Simulation summary

tetragonal LiAg4F5 [I4, no. 79] by r2SCAN -> cell volume 255.4 Å³, number of atoms in the cell 20
rhombohedral Al3Ti2 [R-3m, no. 166] by r2SCAN -> cell volume (hexagonal axes, 15 atoms) 249.8 Å³, volume per atom 16.65 Å³
CuS [F-43m] by LDA -> cell volume (8 atoms) 131.2 Å³
rhombohedral Ta4C3P [R-3m, no. 166] by r2SCAN -> cell volume (hexagonal axes) 296.1 Å³, number of atoms in the cell 24
GaAlO3 [Pmn21] by PBE+D3(BJ) -> cell volume (Z = 2) 138.9 Å³
hexagonal CsAs4O6Cl [P6/mmm, no. 191] by HSE06+D3 -> cell volume (Z = 1) 223.7 Å³
orthorhombic ZrNbWPd [Immm, no. 71] by HSE06 -> cell volume (Z = 4) 275.7 Å³
tetragonal BaMg2PAs [P4mm, no. 99] by PBE -> cell volume 147.0 Å³, number of atoms in the cell 5